Simulation summary

Formula & Symmetry & System & Theory & Remark & Result \\
\hline
ruthenium silver fluoride (RuAgF$_{6}$) & P-31c & under 10 GPa & PBEsol & - & magnetic moment 0.38 Bohr magnetons per atom \\
potassium palladium fluoride (K$_{3}$PdF$_{6}$) & P2$_{1}$/c & - & r2SCAN & - & mean combined spin moment of each Pd atom and the polarization it induces 1 μ_B \\
Ca4PdO6 & R-3c & - & r2SCAN & - & density of states effective mass for electrons 4.8 m_0; effective density of states at the conduction band edge at 300 K 2.6e+20 cm^-3; ΔE to next CB 0.00 eV; valence-band hole effective mass 3.5 m_0; hole density-of-states effective mass 4.6 m_0; hole effective density of states (Nv) at 300 K 2.4e+20 cm^-3 \\
Cd$_{0.125}$Mg$_{0.875}$S/GaAs heterojunction, strained to GaAs (110) & - & - & HSE06 + SOC & - & VBM of Cd$_{0.125}$Mg$_{0.875}$S relative to GaAs -2.401 eV; calculated E$_{g}$(Cd$_{0.125}$Mg$_{0.875}$S) 4.055 eV; calculated E$_{g}$(GaAs) 1.304 eV \\
sodium lanthanum gallium sulfide (NaLaGa$_{4}$S$_{8}$) & Fddd & $\mathrm{V_{Na}}$ & DD-RSH-CAM & further charges may be stable & transition level ε(+1/0) measured from the VBM 0.53 eV; transition level ε(+1/0) measured down from the CBM 3.30 eV; transition level ε(0/-1) measured from the VBM 0.56 eV; transition level ε(0/-1) measured down from the CBM 3.28 eV \\
baddeleyite (ZrO$_{2}$) & - & $\mathrm{V_{Zr}}$–$\mathrm{V_{O}}$ complex & PBE0 & v_Zr can rearrange into a lower defect & pairing energy (positive if bound) for ($\mathrm{V_{O}}$–$\mathrm{V_{Zr}}$)$^{-2}$ formed from $\mathrm{V_{O}}^{+2}$ + $\mathrm{V_{Zr}}^{-4}$ 3.07 eV; pairing energy (positive if bound) for ($\mathrm{V_{O}}$–$\mathrm{V_{Zr}}$)$^{-3}$ formed from $\mathrm{V_{O}}^{+1}$ + $\mathrm{V_{Zr}}^{-4}$ 1.76 eV \\
TeO$_{3}$ (10-11) deposited on PbS (100) & - & - & r2SCAN+rVV10 with HSE06 band edges & - & VBM of TeO$_{3}$ relative to PbS -3.16 eV \\
Sn$_{3}$GeO$_{5}$ & P2$_{1}$ & start: r²SCAN & GW (G₀W₀@r2SCAN) & - & calculated E$_{g}$ 2.91 eV \\
Co$_{4}$B$_{6}$O$_{13}$ & I-43m & - & HSE06 & - & calculated lowest direct bandgap 4.83 eV \\
Fe3Co7 & C2/m & (201) surface & r2SCAN & - & work function φ 4.39 eV \\
SrBiO$_{2}$(NO$_{3}$) & Cm & - & r2SCAN + SOC & - & energy separation of the spin-split valence bands 0.00 meV; spin-orbit-induced spin splitting in the conduction band 0.00 meV \\
YIrBN & P4/nmm & - & r2SCAN & - & ε″ (interband, 3 eV) 8.9; ε″ (interband, 5 eV) 7.7 \\
iron germanide (Fe$_{3}$Ge) & Pm-3m & $\mathrm{Cr_{Fe}}$, 1-in-24 replacement & r2SCAN & - & cell parameter a 3.659 Å; mean dopant-site bond length (CN = 12) 2.592 Å; relative change in volume per atom -0.605 % \\
alpha-Al$_{2}$O$_{3}$ & - & $\mathrm{O_{i}}$–$\mathrm{O_{i}}$ complex & PBE0 & O_i–O_i(-4) may not be converged & transition level ε(-2/-4) measured from the VBM 5.00 eV \\
lead tin sulfide (Pb$_{3}$SnS$_{4}$) & P2$_{1}$/m & $\mathrm{V_{S}}^{0}$ (next to 5 Pb and 1 Sn), 32-atom supercell, referenced to the pure elements & LDA & doubtful: it includes the strain energy of another functional's geometry & formation enthalpy 2.85 eV \\
Ca4Bi6O13 & Amm2 & - & a photodiode's simulation (drift-diffusion, with HSE06's gap and AMSET on r2SCAN's bands) & - & photodiode 3 dB bandwidth 1.82 GHz; bandwidth-efficiency product (BEP) 1.82 GHz; saturation photocurrent per unit area 309.2 A/cm²; QE at 355 nm 100 % \\
LuPd2Ge & Pnma & - & r2SCAN & - & unscreened free-carrier plasma energy ħω_p 2.56 eV; lowest bare plasma energy over all polarisations 2.21 eV; energy of the lowest plasmon mode 13.96 eV; solar absorptance of an opaque sample 46 %; VLT (10 nm film) 23 %; hyperbolic spectral bandwidth Δ(ħω) 0.00 eV \\
CaLaMgTaO$_{6}$ & P-1 & - & r2SCAN & - & density 6.46 g/cm³; energy above the convex hull of competing phases 5 meV/atom; cohesion energy 6.67 eV per atom \\
Sr$_{6}$SeS$_{5}$ & C2/m & $\mathrm{V_{Sr}}$, on the 8j site with fractional coordinates 0.25, 0.33, 0.75 & r2SCAN+rVV10 with HSE06 band edges & - & transition level ε(-1/-2) measured from the VBM 1.14 eV; transition level ε(-1/-2) measured down from the CBM 2.21 eV \\
ytterbium indium selenide (YbIn$_{2}$Se$_{4}$) & Cccm & - & r2SCAN + SOC & The undoped crystal's own electrons and holes change the coefficient by 10 μV/K or more up to 10²¹ per cm³ at 300 K, up to 10²¹ at 600 K and up to 10²¹ at 900 K, and the second set's often at heavier doping and lower temperature too. Those values, of which some even have their sign reversed, hang on the overlap, and on giving electrons and holes the same relaxation time. r2SCAN can close a real gap. HSE06 gives these bands a gap of 0.88 eV; The holes are so heavy that they may hop rather than move in bands, which the calculation assumes & thermoelectric power of the undoped crystal parallel to the a axis at 300 K -99 μV K⁻¹; thermoelectric power of the undoped crystal parallel to the a axis at 600 K -75 μV K⁻¹; thermoelectric power of the undoped crystal parallel to the a axis at 900 K -74 μV K⁻¹; intrinsic S$_{bb}$(300 K) -135 μV K⁻¹; intrinsic S$_{bb}$(600 K) -110 μV K⁻¹; intrinsic S$_{bb}$(900 K) -94 μV K⁻¹ \\
Na$_{3}$Sm$_{5}$Rh$_{5}$Ta$_{3}$O$_{24}$ & P2$_{1}$/m & - & r2SCAN & - & density 7.96 g/cm³; energy above the convex hull of competing phases 22 meV/atom \\
amorphous 80TiO$_{2}$–20PbO (mol%) & - & - & r2SCAN+rVV10 & a learned potential made the glass & harmonic lattice specific heat C$_{V}$ at 500 K 0.573 J/(g K); harmonic lattice specific heat C$_{V}$ at 600 K 0.592 J/(g K) \\
Ba$_{3}$AsAt$_{2}$ & C2/m & - & r2SCAN+rVV10 & - & formation energy from the elements -1.57 eV per atom \\
ordered Mg$_{0.5}$Hg$_{0.5}$S & P3m1 & free holes & r2SCAN + SOC & The undoped crystal's own electrons and holes change the coefficient by 10 μV/K or more up to 10¹⁸ per cm³ at 900 K, and the second set's often at heavier doping and lower temperature too. Those values hang on the gap, and on giving electrons and holes the same relaxation time. r2SCAN usually makes a gap too narrow. HSE06 gives these bands a gap of 1.72 eV & peak τ-scaled power factor σS²/τ at 300 K 12 ×10¹⁰ W/(m K² s); peak τ-scaled power factor σS²/τ at 600 K 29 ×10¹⁰ W/(m K² s); peak τ-scaled power factor σS²/τ at 900 K 44 ×10¹⁰ W/(m K² s) \\